Simulation summary

| formula | space group | functional | result |
|---|---|---|---|
| SrZnCoF$_6$ | P$\bar{3}$1c, #163 | r2SCAN+U | unit-cell volume (18 atoms) 256.3 Å³ |
| Ba$_2$La$_7$In$_3$N$_3$ | Cmmm, #65 | DFT (PBE) | volume of the conventional unit cell (30 atoms) 865.5 Å³; volume per atom 28.85 Å³ |
| HfTi$_3$N$_2$ | P4mm, #99 | HSE06 hybrid DFT | volume of the conventional unit cell 77.40 Å³; number of formula units Z 1 |
| Nb$_3$GeC | Cmcm, #63 | r2SCAN meta-GGA | unit cell volume 295.2 Å³; number of atoms in the cell 20; volume per atom 14.76 Å³ |
| chromium tetraphosphide (CrP$_4$) | C2/c, #15 | DFT-LDA | cell volume 284.0 Å³; number of atoms in the cell 20 |
| Hg$_5$STe$_4$ | R3m, #160 | Stillinger-Weber (force field) | cell volume V (hexagonal axes) 952.4 Å³; number of formula units Z 3 |
| IrPdSi$_2$ | P2$_1$/m, #11 | mBEEF | unit cell volume (8 atoms) 113.8 Å³ |
| rock-salt argentous fluoride | Fm$\bar{3}$m, #225 | optB88-vdW | conventional cell volume 123.5 Å³; number of atoms in the cell 8 |
| V$_2$PdAg | P4/mmm, #123 | r2SCAN meta-GGA | conventional cell volume (Z = 1) 57.78 Å³ |
| Zr$_5$Ga$_3$ | I4/mcm, #140 | DFT (PBE) | unit-cell volume (32 atoms) 650.6 Å³ |
| DyMg$_2$Rh$_3$ | I4/mmm, #139 | r2SCAN meta-GGA | unit cell volume (Z = 4) 392.6 Å³ |
| GePb$_3$C$_3$Sn | Pmm2, #25 | DFT (PBEsol) | cell volume (Z = 1) 163.0 Å³; volume per atom 20.37 Å³ |
| Y$_2$InAlN$_4$ | P3m1, #156 | DFT (PBEsol) | unit-cell volume 122.9 Å³; number of formula units Z 1; volume per atom 15.36 Å³ |
| Mg$_2$HgCdSe$_4$ | I$\bar{4}$2m, #121 | HSE06 hybrid DFT | unit cell volume 443.8 Å³; number of atoms in the cell 16 |
| Cs2S4O13 | P-1 | r2SCAN+rVV10 | unit cell volume 614.1 Å³; number of atoms in the cell 38; volume per atom 16.16 Å³ |
| Ba$_2$BiCuSe$_4$ | I$\bar{4}$2d, #122 | r2SCAN+rVV10 | cell volume V 882.9 Å³; number of atoms in the cell 32 |
| V2Mo5 | C2/m | r2SCAN meta-GGA | unit-cell volume 208.7 Å³; number of atoms in the cell 14 |
| AuPd$_2$Sn | Ama2, #40 | SevenNet-l3i5 (machine-learned potential) | volume of the unit cell 279.2 Å³; number of formula units Z 4 |
| InGeSb2 | R-3m | AM05 | unit cell volume (hexagonal axes, 12 atoms) 310.9 Å³; volume per atom 25.91 Å³ |
| Mg$_2$GaSbN$_4$ | Pmc2$_1$, #26 | PET-OMAD-S+D3(BJ) (machine-learned potential) | unit-cell volume (Z = 2) 203.0 Å³ |
| C4H7BF2N2O2 | P21/c | r2SCAN+rVV10 | volume of the conventional unit cell 644.4 Å³; number of formula units Z 4 |
| FeIn$_2$Si | P2$_1$/m, #11 | r2SCAN meta-GGA | unit cell volume (48 atoms) 889.0 Å³ |
| Ag$_2$SbGaTe$_4$ | Ama2, #40 | r2SCAN meta-GGA | volume of the conventional unit cell (Z = 4) 1081 Å³; volume per atom 33.78 Å³ |
| NaTlS | P3m1 | r2SCAN meta-GGA | unit-cell volume (3 atoms) 81.74 Å³ |